DFT results

α-LaS2 in P21/c by DFT-r2SCAN => molar heat capacity at constant volume at 50 K 19.2 J/(mol K), molar heat capacity at constant volume at 100 K 43.8 J/(mol K), molar heat capacity at constant volume at 200 K 63.6 J/(mol K), molar heat capacity at constant volume at 298 K 69.3 J/(mol K), molar heat capacity at constant volume at 600 K 73.2 J/(mol K), molar heat capacity at constant volume at 1000 K 74.4 J/(mol K)
AlCu14Si in Amm2 by DFT-r2SCAN => energy above hull (E_hull) 37 meV/atom, cohesive energy per atom 3.96 eV atom⁻¹, Fermi-level density of states 0.32 per eV per atom, unrenormalized Sommerfeld coefficient γ_0 11.8 mJ/(mol K²), theoretical density 8.40 g/cc
CuMnS2 in P-4m2 by DFT-r2SCAN => energy above hull (E_hull) 15 meV/atom, cohesive energy per atom 3.95 eV atom⁻¹, Fermi-level density of states 0.42 per eV per atom, unrenormalized Sommerfeld coefficient γ_0 4.00 mJ/(mol K²), theoretical density 4.00 g/cc
Ag4Br9Rb3 in R-3m by r2SCAN+rVV10 => energy above hull (E_hull) 33 meV/atom, cohesive energy per atom 2.76 eV atom⁻¹, Fermi-level density of states 0.24 per eV per atom, unrenormalized Sommerfeld coefficient γ_0 9.1 mJ/(mol K²), theoretical density 4.79 g/cc